DFT results

According to r2SCAN+D3(BJ)-ATM, yttrium orthoaluminate (space group Imma, no. 74) has a cell volume V (20 atoms) of 201.0 Å³ and a volume per atom of 10.05 Å³. At the MACE-MPA-0 (machine-learned potential) level, Ge7Sn (space group P-43m, no. 215) shows a cell volume of 197.5 Å³ and a number of formula units Z of 1. According to PBEsol, Zr2Ni3 (space group Cmce) has a cell volume of 297.6 Å³ and a number of atoms in the cell of 20. According to PET-OMat-S+D3(BJ) (machine-learned potential), AlIn3Sb4 (space group Pm, no. 6) has a unit cell volume of 267.7 Å³ and a number of formula units Z of 1. According to r2SCAN, Mg5Pd2Sc (space group Immm, no. 71) has a volume of the conventional unit cell of 313.6 Å³ and a number of atoms in the cell of 16. At the r2SCAN level, Sn4PbS3Te2 (space group R3m) shows a cell volume V (hexagonal axes) of 848.1 Å³ and a number of atoms in the cell of 30. According to MACE-MPA-0 (machine-learned potential), La2Cu4GeSbP2 (space group I212121) has a unit cell volume of 741.5 Å³ and a number of atoms in the cell of 40. At the r2SCAN level, GeMn3Sc2 (space group Ama2, no. 40) shows a unit cell volume of 402.7 Å³, a number of formula units Z of 4 and a volume per atom of 16.78 Å³.